Computed values

## Ca2Pd4Ga5 (space group No. 69)
r2SCAN results
energy above the convex hull: 62 meV per atom
cohesion energy: 3.84 eV atom⁻¹
electronic density of states at the Fermi level N(EF): 0.42 per eV per atom
bare Sommerfeld coefficient: 10.9 mJ/(mol K²)
calculated density: 6.96 g/cc

## NdAg2Ge2 (space group No. 139)
r2SCAN results
energy above the convex hull: 0.0 meV per atom
electronic density of states at the Fermi level N(EF): 0.21 per eV per atom
bare Sommerfeld coefficient: 2.45 mJ/(mol K²)
calculated density: 8.27 g/cc

## CoPtS4 (space group C2/m)
r²SCAN+rVV10 results
energy above the convex hull: 73 meV per atom
cohesion energy: 4.30 eV atom⁻¹
electronic density of states at the Fermi level N(EF): 0.25 per eV per atom
bare Sommerfeld coefficient: 3.48 mJ/(mol K²)
calculated density: 6.46 g/cc
spin-orbit-corrected formation energy per atom: -0.402 eV atom⁻¹

## Y2Pt4In3Ge (space group No. 115)
r2SCAN results
energy above the convex hull: 203 meV per atom
cohesion energy: 4.98 eV atom⁻¹
electronic density of states at the Fermi level N(EF): 0.30 per eV per atom
bare Sommerfeld coefficient: 7.0 mJ/(mol K²)
calculated density: 11.03 g/cc
spin-orbit-corrected formation energy per atom: -0.760 eV atom⁻¹

## Y4MgAgAl2 (space group No. 166)
r2SCAN results
energy above the convex hull: 3 meV per atom
cohesion energy: 3.89 eV atom⁻¹
electronic density of states at the Fermi level N(EF): 0.73 per eV per atom
bare Sommerfeld coefficient: 13.76 mJ/(mol K²)
calculated density: 4.58 g/cc

## Sr2MgRuO6 (space group Fm-3m)
r2SCAN results
energy above the convex hull: 0.0 meV per atom
cohesion energy: 5.24 eV atom⁻¹
electronic density of states at the Fermi level N(EF): 0.33 per eV per atom
bare Sommerfeld coefficient: 7.7 mJ/(mol K²)
calculated density: 5.44 g/cc

## K3PaPu2Te6 (space group No. 12)
r²SCAN+rVV10 results
energy above the convex hull: 0.0 meV per atom
cohesion energy: 4.05 eV atom⁻¹
electronic density of states at the Fermi level N(EF): 0.78 per eV per atom
bare Sommerfeld coefficient: 22.1 mJ/(mol K²)
calculated density: 6.05 g/cc
spin-orbit-corrected formation energy per atom: -1.350 eV atom⁻¹

## SrIrPtGa2 (space group P4/nmm)
r2SCAN results
energy above the convex hull: 4 meV per atom
cohesion energy: 4.86 eV atom⁻¹
electronic density of states at the Fermi level N(EF): 0.39 per eV per atom
bare Sommerfeld coefficient: 4.60 mJ/(mol K²)
calculated density: 10.53 g/cc
spin-orbit-corrected formation energy per atom: -0.784 eV atom⁻¹

## LaYTeSe (space group No. 160)
r²SCAN+rVV10 results
energy above the convex hull: 45 meV per atom
cohesion energy: 5.35 eV atom⁻¹
electronic density of states at the Fermi level N(EF): 0.20 per eV per atom
bare Sommerfeld coefficient: 1.84 mJ/(mol K²)
calculated density: 6.30 g/cc
spin-orbit-corrected formation energy per atom: -1.905 eV atom⁻¹

## Sc4TeS2 (space group Cmcm)
r2SCAN results
energy above the convex hull: 26 meV per atom
cohesion energy: 5.06 eV atom⁻¹
electronic density of states at the Fermi level N(EF): 0.60 per eV per atom
bare Sommerfeld coefficient: 9.80 mJ/(mol K²)
calculated density: 4.32 g/cc
spin-orbit-corrected formation energy per atom: -1.583 eV atom⁻¹

## VRu3 (space group Pmm2)
r2SCAN results
energy above the convex hull: 90 meV per atom
cohesion energy: 5.99 eV atom⁻¹
electronic density of states at the Fermi level N(EF): 0.89 per eV per atom
bare Sommerfeld coefficient: 8.40 mJ/(mol K²)
calculated density: 10.94 g/cc

## La7PtCl12 (space group No. 148)
r²SCAN+rVV10 results
energy above the convex hull: 92 meV per atom
cohesion energy: 4.94 eV atom⁻¹
electronic density of states at the Fermi level N(EF): 0.25 per eV per atom
bare Sommerfeld coefficient: 12.0 mJ/(mol K²)
calculated density: 4.15 g/cc
spin-orbit-corrected formation energy per atom: -2.368 eV atom⁻¹

## CrTiTe4 (space group No. 10)
r²SCAN+rVV10 results
energy above the convex hull: 23 meV per atom
cohesion energy: 3.70 eV atom⁻¹
electronic density of states at the Fermi level N(EF): 0.34 per eV per atom
bare Sommerfeld coefficient: 4.80 mJ/(mol K²)
calculated density: 6.16 g/cc
spin-orbit-corrected formation energy per atom: -0.584 eV atom⁻¹

## CuMnBr5 (space group No. 15)
r²SCAN+U+rVV10 results
energy above the convex hull: 88 meV per atom
electronic density of states at the Fermi level N(EF): 0.35 per eV per atom
bare Sommerfeld coefficient: 5.74 mJ/(mol K²)
calculated density: 4.57 g/cc

## AlV4S8 (space group No. 216)
r2SCAN results
energy above the convex hull: 0.0 meV per atom
cohesion energy: 4.74 eV atom⁻¹
electronic density of states at the Fermi level N(EF): 0.22 per eV per atom
bare Sommerfeld coefficient: 6.9 mJ/(mol K²)
calculated density: 3.54 g/cc

## Zr2Fe (space group No. 62)
r2SCAN results
energy above the convex hull: 150 meV per atom
cohesion energy: 5.30 eV atom⁻¹
electronic density of states at the Fermi level N(EF): 0.87 per eV per atom
bare Sommerfeld coefficient: 6.12 mJ/(mol K²)
calculated density: 6.92 g/cc